First-principles data

With HSE06, we obtain for AlGaBaLiNaO2N2 (P2/m, monoclinic) (temperature: 300) a κL along c at room temperature (HSE06, phonon BTE) of 3.89 W/mK. With HSE06, we obtain for NiRaO3 (P63/mmc, hexagonal) (temperature: 300) a κL along c at room temperature (HSE06, phonon BTE) of 56.39 W/mK. Calculations on titanium(IV) carbonate (Pa-3, cubic) (temperature: 300) with HSE06 yield a κL along c at room temperature (HSE06, phonon BTE) of 1.45 W/mK.